Simulation summary

compound	space group	case	lab value	functional	remark	result
MgCo2	Fd-3m	-	-	MACE-MPA-0 (machine-learned potential)	-	lowest optical phonon at the zone centre (negative if imaginary) 118.6 cm⁻¹
Rb2NaRhF6	Fm-3m	-	density 4.42 g/cm³ (elpasolite, powder)	r²SCAN	-	energy above hull 0.0 meV/atom; cohesive energy 3.99 eV/atom; density 4.50 g/cm³
Co60Fe29P11 metallic glass	-	-	-	r²SCAN	a learned potential made the glass; this method failed its lab check	vibrational thermal conductivity at 300 K 0.94 W/(m K)
Na3Mg2RuO6	C2/m	-	-	r²SCAN	-	field gradient Vzz (Mg) 0.63 ×10²¹ V/m²; field gradient's asymmetry (Mg) 0.01; quadrupole coupling size (Mg) 3.04 MHz; highest NQR line (Mg) 0.913 MHz; field gradient Vzz (Ru) 1.76 ×10²¹ V/m²; field gradient's asymmetry (Ru) 0.49
B4CaIr6Y	Pmmm, No. 47	-	-	r²SCAN	-	elastic constant (C44) 141 GPa; elastic constant (C55) 139 GPa; elastic constant (C66) 139 GPa
Ag2Se3Si	Cmc2_1, No. 36	-	-	r²SCAN	-	energy of formation -0.32 eV per atom
Sb4Te3	R-3m, No. 166	-	-	r²SCAN+rVV10	-	elastic constant (C11) 82.8 GPa; elastic constant (C12) 23.3 GPa; elastic constant (C13) 23.2 GPa; elastic constant (C33) 32.5 GPa; elastic constant (C44) 31.2 GPa; elastic constant (C14) 17.1 GPa
Cr3Si/AlP(001)	-	-	-	r²SCAN with HSE06 band edges	this method failed a lab check: a barrier's change between two contacts on one III–V crystal; this method failed a lab check: a barrier's change between two nitrides or other such compounds on Si or Ge	electron barrier 0.58 eV; hole barrier 1.68 eV
ilmenite-type O3SnZn	-	-	-	PET-MAD-S 1.6 (machine-learned potential)	-	lowest optical phonon at the zone centre (negative if imaginary) 120.6 cm⁻¹
FeCr2S4	C2/m	-	-	r²SCAN+U and PBEsol+U	-	strongest infrared line 323 cm-1; strongest infrared line's intensity 601 km/mol; total infrared intensity 2357 km/mol; highest polar longitudinal frequency 383 cm-1
Al4OsRu	Pmc2_1, No. 26	periodic 1/1 multilayer	-	HSE12	-	volume 13.7 Å³ per atom
O6PbRu2	P-31m, No. 162	-	-	GAM	-	lowest optical phonon at the zone centre (negative if imaginary) 58.50 cm⁻¹
AuTe2Zr6	P-62m, No. 189	-	-	r²SCAN	-	energy of formation -0.66 eV per atom
GaInNb6	R-3, No. 148	-	-	r²SCAN	-	reflectance (450 nm) 55 %; reflectance (550 nm) 57 %; reflectance (633 nm) 60 %; reflectance (650 nm) 60 %
CGeSi	I-4m2, No. 119	-	-	r²SCAN	-	lattice constant a 3.382 Å; lattice constant c 14.66 Å; density 4.464 g/cm³; mean distance to the nearest neighbour 2.033 Å; shortest distance between two atoms 1.973 Å
Lu2Mo3O12	Pbcn, No. 60	-	-	r²SCAN	-	energy of formation -2.70 eV per atom
Mg14YZr	Pm, No. 6	-	-	r²SCAN	-	electrons per atom (filled shells, Y 4d) 2.9; band centre from the Fermi level (filled shells, Y 4d) -1.33 eV; electrons per atom (filled shells, Zr 4d) 3.7; band centre from the Fermi level (filled shells, Zr 4d) -1.14 eV
NbSbSc2	P4/mmm, No. 123	-	-	PBEsol	-	energy of formation -0.37 eV per atom
(210)-oriented Ba2MnO6U surface	Fm-3m, No. 225	O (out of MnUO4) termination above Ba2O (out of Ba2O2) and MnUO4, from the bulk band edges	-	r²SCAN+U	-	surface ionization energy 3.67 eV
GeLaZr	P4/nmm, No. 129	-	-	r²SCAN	-	volume 25.7 Å³ per atom
alpha-Ga4GeO8	C2/m, No. 12	calculated at 300 K	-	r²SCAN	-	median free path (heat carriers) 56 nm; median speed (heat carriers) 3.6 km/s; median lifetime (heat carriers) 14 ps
CoCuSi2Y	I-4m2, No. 119	-	-	r²SCAN	-	width of hyperbolic range 0.00 eV; mean interband ε2 from 800 to 2500 nm 24
Ag2GaBO4	I-4	-	-	r²SCAN	signs depend on the cell's orientation	second-harmonic coefficient (d14) -12.6 pm/V; second-harmonic coefficient (d31) -3.07 pm/V
CaInLiZr	F-43m, No. 216	-	-	HSE06	-	density of states within about 0.2 eV of the Fermi level 0.563 states/eV per atom; mean Fermi velocity 2.754 10⁵ m/s; shear modulus (Hill average) 33.03 GPa; Young's modulus (Hill average) 81.81 GPa; elastic constant C11 80.45 GPa; elastic constant C12 37.98 GPa
LaPdAuSn	P-6m2	-	-	r²SCAN	-	unscreened plasma energy of free electrons 3.88 eV; least unscreened plasma energy over polarisations 2.51 eV; lowest plasmon 11.80 eV; sunlight absorbed by an opaque piece 44 %; daylight through a 10 nm film 37 %; width of hyperbolic range 0.00 eV
CsO4Rb	C2/m, No. 12	-	-	r²SCAN	-	net moment 0.33 μB per atom
Ca3In2O12Si3 garnet	-	Ca vacancy defect (Vac_Ca)	-	r²SCAN with HSE06 band edges	further charges may be stable	zero phonon line (electron capture at charge -1) 3.47 eV; relaxation energy (electron capture at charge -1) 1.31 eV; mean phonon energy (electron capture at charge -1) 66 meV; lower bound on the Huang Rhys factor (electron capture at charge -1) 19.8; classical barrier to nonradiative capture (electron capture at charge -1) 0.89 eV; emission peak if radiative (electron capture at charge -1) 2.16 eV
AcBiHLi	P3m1, No. 156	-	-	r²SCAN shifted to the HSE06 gap	-	refractive index at long wavelengths 3.24; electronic permittivity 10.5; refractive index at 589 nm 4.03; birefringence at long wavelengths 0.115; birefringence at 589 nm 0.139; onset of direct absorption at 1 per μm 2.26 eV
Co10Ge3O16	R-3m	-	-	r²SCAN+U	-	bulk modulus 182 GPa
Br3CuIIn	P1, No. 1	-	-	r²SCAN+rVV10 shifted to the HSE06 gap	-	refractive index at long wavelengths 2.03; electronic permittivity 4.14; refractive index at 589 nm 2.14; birefringence at long wavelengths 0.076; birefringence at 589 nm 0.106; onset of direct absorption at 1 per μm 2.62 eV
AgGeZr	I4/mmm, No. 139	-	-	PET-OMat-S (machine-learned potential)	-	shear modulus (Hill average) 55.36 GPa; Young's modulus (Hill average) 141.8 GPa; elastic constant C11 176.4 GPa; elastic constant C12 109.4 GPa; elastic constant C13 57.95 GPa; elastic constant C33 174.9 GPa
Cu2AsSeS2	Cmc21	-	-	r²SCAN	-	mean Bader basin volume (Cu) 13.9 Å³; mean Bader basin volume (As) 21.0 Å³; mean Bader basin volume (Se) 27.7 Å³; mean Bader basin volume (S) 22.9 Å³